Computed values

DFT (r2SCAN) predicts that orthorhombic ThRe₄Si₂ in Pnnm, #58 has an imaginary part of the interband dielectric function at 3 eV of 27 and an imaginary part of the interband dielectric function at 5 eV of 13.
r2SCAN+rVV10 predicts that a P6₃mc AlN(112̄0)/P3̄m1 La₂O₃(011̄1) junction has a work of separation W_sep of 2.28 J/m^2, a shortest interfacial contact distance of 1.83 Å and an interface dipole potential step ΔV of 2.06 eV.